DFT results

Task: estimate the r²SCAN result for VAl2Ge (space group P4/mmm, No. 123) (remark: another spin order may be lower).
Answer: net moment m per formula unit 1.54 μB

Task: estimate the r²SCAN result for RuNbO4 (space group I41md, No. 109).
Answer: total spin moment 1.00 μB per formula unit

Task: estimate the LDA result for LuCo4Ga (space group F-43m, No. 216) (remark: another spin order may be lower).
Answer: total magnetic moment per formula unit 2.76 μB

Task: estimate the r²SCAN-L result for Fe5Pt4Pd (space group Pmmm, No. 47) (remark: another spin order may be lower).
Answer: net magnetic moment 16.34 μB per formula unit